Calculations on Mg2SeS (P-4m2) (at 600 K) with r2SCAN yield a κ_ph ∥ a of 9.8 W/m·K, a κ_L along b of 9.8 W/m·K and a lattice thermal conductivity κ_l in the c direction of 7.7 W/m·K.

Calculations on ZnK4P2 (R-3m) (at a temperature of 300 K) with r2SCAN+rVV10 yield a κ_ph ∥ a of 1.7 W/m·K, a κ_L along b of 1.7 W/m·K and a lattice thermal conductivity κ_l in the c direction of 1.4 W/m·K.

With r2SCAN+U, we obtain for V2Mn2MgO8 (Amm2) (at a temperature of 300 K) a κ_ph ∥ a of 2.8 W/m·K, a κ_L along b of 3.7 W/m·K and a lattice thermal conductivity κ_l in the c direction of 3.0 W/m·K.

With r2SCAN+U, we obtain for lanthanum chromium borate (R32) (at a temperature of 300 K) a phononic part of the thermal conductivity of 8.7 W/m·K, a phonon thermal conductivity of the isotopically pure crystal of 8.7 W/m·K, a κ_L at 100 nm grain size of 6.2 W/m·K, a lattice thermal diffusivity α_L of 3.4 mm²/s, an isochoric heat capacity Cv of 2.55 MJ/(m³ K) and a heat-capacity-weighted anharmonic linewidth-to-frequency ratio in percent of 0.98.

Calculations on KLuS2 (R-3m) (at 600 K) with r2SCAN yield a κ_ph ∥ a of 2.8 W/m·K, a κ_L along b of 2.8 W/m·K and a lattice thermal conductivity κ_l in the c direction of 1.4 W/m·K.

With r2SCAN, we obtain for Cu2MgO4 (I41/a) (at 300 K) a κ_ph ∥ a of 6.2 W/m·K, a κ_L along b of 6.2 W/m·K and a lattice thermal conductivity κ_l in the c direction of 5.8 W/m·K.

Calculations on InGa7As8 (F-43m) (at 300 K) with r2SCAN yield a phononic part of the thermal conductivity of 25 W/m·K, a phonon thermal conductivity of the isotopically pure crystal of 25 W/m·K, a κ_L at 100 nm grain size of 9.6 W/m·K, a lattice thermal diffusivity α_L of 15 mm²/s, an isochoric heat capacity Cv of 1.65 MJ/(m³ K) and a heat-capacity-weighted anharmonic linewidth-to-frequency ratio in percent of 0.54.

Calculations on IrYBa3O6 (R-3c) (at a temperature of 300 K) with r2SCAN yield a phononic part of the thermal conductivity of 5.9 W/m·K, a phonon thermal conductivity of the isotopically pure crystal of 5.9 W/m·K, a κ_L at 100 nm grain size of 4.1 W/m·K, a lattice thermal diffusivity α_L of 2.7 mm²/s, an isochoric heat capacity Cv of 2.18 MJ/(m³ K) and a heat-capacity-weighted anharmonic linewidth-to-frequency ratio in percent of 1.7.

Calculations on Ag3Ho2CsTe5 (Cmcm) (at a temperature of 300 K) with r2SCAN+rVV10 yield a κ_ph ∥ a of 0.94 W/m·K, a κ_L along b of 0.56 W/m·K and a lattice thermal conductivity κ_l in the c direction of 0.69 W/m·K.

Calculations on VCu3SeS3 (R3m) (at a temperature of 300 K) with r2SCAN yield a phononic part of the thermal conductivity of 9.0 W/m·K, a phonon thermal conductivity of the isotopically pure crystal of 9.2 W/m·K, a κ_L at 100 nm grain size of 4.0 W/m·K, a lattice thermal diffusivity α_L of 4.9 mm²/s, an isochoric heat capacity Cv of 1.86 MJ/(m³ K) and a heat-capacity-weighted anharmonic linewidth-to-frequency ratio in percent of 1.5.

Calculations on KGe3As3 (Pnma) (at 600 K) with r2SCAN+rVV10 yield a phononic part of the thermal conductivity of 1.2 W/m·K, a phonon thermal conductivity of the isotopically pure crystal of 1.2 W/m·K, a κ_L at 100 nm grain size of 1.0 W/m·K, a lattice thermal diffusivity α_L of 0.74 mm²/s, an isochoric heat capacity Cv of 1.61 MJ/(m³ K) and a heat-capacity-weighted anharmonic linewidth-to-frequency ratio in percent of 3.1.

With r2SCAN, we obtain for RuZnSbO6 (P42nm) (at a temperature of 300 K) a phononic part of the thermal conductivity of 13 W/m·K, a phonon thermal conductivity of the isotopically pure crystal of 14 W/m·K, a κ_L at 100 nm grain size of 8.0 W/m·K, a lattice thermal diffusivity α_L of 4.7 mm²/s, an isochoric heat capacity Cv of 2.81 MJ/(m³ K) and a heat-capacity-weighted anharmonic linewidth-to-frequency ratio in percent of 1.5.